monoclinic Sn3Ni3Si [Cm]
functional: PET-OMat-S (machine-learned potential)
volume of the conventional unit cell (Z = 2): 235.3 Å³

orthorhombic BeZnS2 [Pna2_1]
functional: r²SCAN
volume of the unit cell: 269.1 Å³
number of formula units Z: 4
volume per atom: 16.82 Å³

monoclinic HfSiO4 [P2_1]
functional: PBE
cell volume (12 atoms): 277.5 Å³

tetragonal ordered Rb0.5K0.5CaP [P4mm]
functional: rSCAN
unit cell volume (6 atoms): 192.9 Å³

monoclinic Sc2GeSiO7 [Cm]
functional: r²SCAN
unit cell volume (22 atoms): 263.3 Å³

monoclinic Zr2MgK2Se6 [C2/m]
functional: r²SCAN+rVV10
volume of the unit cell (22 atoms): 607.9 Å³
volume per atom: 27.63 Å³

wurtzite AlN
functional: PBE+D3(BJ)
cell volume (Z = 2): 41.56 Å³

monoclinic In4SiO8 [C2/m]
functional: PBEsol
unit cell volume (Z = 2): 334.3 Å³

YHf2O5F [Pc]
functional: r²SCAN
volume of the unit cell: 212.0 Å³
number of formula units Z: 2
volume per atom: 11.78 Å³

rhombohedral Au3Cd2Si [R-3m]
functional: SevenNet-0 (machine-learned potential)
remark: doubtful: it relaxed to a cell whose proportions differ from the given one's by over 8%
unit-cell volume (hexagonal axes, Z = 3): 349.7 Å³

trigonal Sn2BO3Br [P321]
functional: PBEsol
volume of the conventional unit cell (7 atoms): 132.3 Å³

tetragonal Pd5Ni4 [I4/mmm]
functional: r²SCAN
unit cell volume (Z = 2): 238.9 Å³
volume per atom: 13.27 Å³

Mg4Ge2SnSiN8 [P1]
functional: PBEsol
volume of the unit cell: 191.7 Å³
number of formula units Z: 1

rhombohedral In7NAs6 [R3m]
functional: GFN1-xTB (tight binding)
conventional cell volume (hexagonal axes): 1096 Å³
number of formula units Z: 3
volume per atom: 26.09 Å³

orthorhombic Zn3SSe2 [Imm2]
functional: Stillinger-Weber (force field)
unit cell volume: 262.5 Å³
number of formula units Z: 2

Zr6MoIn [R-3]
functional: r²SCAN
unit cell volume (hexagonal axes, Z = 3): 527.0 Å³
volume per atom: 21.96 Å³

Na2LiInBr2Cl4 [P1]
functional: PBEsol
unit cell volume (Z = 1): 264.2 Å³

ThPt2 [I4/mmm]
functional: r²SCAN+rVV10
unit cell volume (12 atoms): 249.5 Å³
volume per atom: 20.79 Å³

CaS3 [Aea2]
functional: MACE-MPA-0 (machine-learned potential)
remark: doubtful: it relaxed to a cell whose proportions differ from the given one's by over 8%
cell volume V: 374.8 Å³
number of formula units Z: 4

Tl4MnInF9 [Pmc21]
functional: PBE+U
volume of the conventional unit cell (Z = 2): 556.2 Å³
volume per atom: 18.54 Å³

triclinic Br2O3 [P1]
functional: r²SCAN+rVV10
unit cell volume: 102.2 Å³
number of formula units Z: 1
volume per atom: 20.43 Å³

NaLi3H4 [Pmmm]
functional: PBE
volume of the conventional unit cell: 77.01 Å³
number of formula units Z: 1

tetragonal Fe4ScP2 [P4_2/mnm]
functional: r²SCAN
cell volume: 182.8 Å³
number of formula units Z: 2

tetragonal Ta31Sb5Se4 [P4]
functional: r²SCAN
unit cell volume: 755.2 Å³
number of atoms in the cell: 40
volume per atom: 18.88 Å³